Simulation summary

Calculations on Zn2InTaN4 (Pmn21) with DFT-r2SCAN yield a Bader volume averaged over Zn sites of 10.9 Å³, a Bader volume averaged over In sites of 14.6 Å³, a Bader volume averaged over Ta sites of 11.8 Å³ and a Bader volume averaged over N sites of 14.4 Å³.